Calculated properties

In2Ga2STe5 (space group Cm), +4.5% biaxial strain in the (100) plane by HSE06 → longest distance from S to its first shell of neighbours 2.619 Å, strain normal to the (100) plane -1.113 %